InGaZnO<sub>4</sub> glass, Os substitutional on In (OsIn) by HSE06 (remark: this method failed its lab check; a learned potential made the glass) -> standard deviation over sites of the transition level above valence band (+3/+2) 0.38 eV, standard deviation over sites of the transition level above valence band (+2/+1) 0.34 eV